Computed values

crystal	space group	case	theory	result	observed
In2AuAgTe4	P-42m	-	r2SCAN+rVV10	theoretical density 6.47 g/cm3; formation energy ΔEcp relative to the most competing phases 19 meV atom⁻¹; cohesive energy 3.08 eV per atom	-
altaite (PbTe)	-	-	diffusion Monte Carlo on cohesion (with LDA's fixed nodes)	DMC cohesive energy 3.25 eV per atom	cohesive energy 465 kJ/mol (heats of formation)
Ac3BiSe3	R3c	-	HSE06 hybrid DFT	calculated band-gap energy 1.13 eV	-
InCuAg2	I-4m2	lattice parameters set to Ag2CuAl values	PBE+D3	density of states within about 0.2 eV of the Fermi energy 0.288 states/eV per atom	-
Be3Fe	R-3m	double counting: fixed, kelvin: 600	PBEsol+DMFT at 600 K with a fixed double counting	DMFT magnetic-ion character of the band-edge states (lesser of the two edge values, 0 if there is no gap or a broad band defines it) 0.0 %	-
PbHClF2	P2_1/m	-	r2SCAN+rVV10	magnetic moment per atom 0.00 Bohr magnetons per atom	-
Be7Mn6	I4/mmm	-	r2SCAN meta-GGA	theoretical density 5.01 g/cm3; formation energy ΔEcp relative to the most competing phases 78 meV atom⁻¹; cohesive energy 3.65 eV per atom; total DOS at the Fermi energy 0.30 per eV per atom	-
Li4PdN2	Immm	-	r2SCAN meta-GGA	largest atom-resolved magnetic moment 0.60 μB; magnetisation μ0M 0.00 T; lowest energy among non-FM spin configurations, referenced to FM -87.9 meV per magnetic atom	-
NiBe4Si	F-43m	As(Si) defect, 1 of 8 replaced	DFT (PBEsol)	substitution energy E_sub 1.16 eV	-
NiK2F5	Pbam	-	r2SCAN+U	largest atom-resolved magnetic moment 0.91 μB; magnetisation μ0M 0.00 T; lowest energy among non-FM spin configurations, referenced to FM -81 meV per magnetic atom	-
3C-SiC	F-43m	In substituting for Si, 1 in 16	r2SCAN+D3(BJ)	calculated maximum gap around the Fermi energy 1.699 eV; calculated energy of the lowest unoccupied state relative to the highest occupied state 0.000 eV	undoped SiC (3C, F-43m): band gap 2.36 eV (300 K)
Sn2CsI5	Cmmm	-	r2SCAN+rVV10	E_f -0.82 eV per atom	-
Ni6SiTe2	I4mm	-	r2SCAN, from the optical spectrum	conduction-electron plasma energy 3.73 eV	-
LaLuSe2	Fd-3m	-	r2SCAN meta-GGA	theoretical density 7.79 g/cm3; formation energy ΔEcp relative to the most competing phases 7 meV atom⁻¹; cohesive energy 5.35 eV per atom; total DOS at the Fermi energy 0.52 per eV per atom	-
Pb4Se3Cl2	P-3m1	-	r2SCAN+rVV10	theoretical density 7.11 g/cm3; formation energy ΔEcp relative to the most competing phases 40 meV atom⁻¹; cohesive energy 3.46 eV per atom	-
Al5Cu3Co2	P4/mmm	-	DFT (PBE)	calculated band-gap energy 0.00 eV	-